First-principles data

GGA-PBEsol run on monoclinic ordered Cd0.4Zn0.6S (#5) finished: volume = 21 Å³/atom
r²SCAN+rVV10 run on Sr2PdAl (R3m), (0001) surface, ending in Sr over PdAl finished: mean surface energy = 0.35 J/m², cleavage energy = 43.2 meV/Å², mean tensile surface stress averaged over directions = -0.6 N/m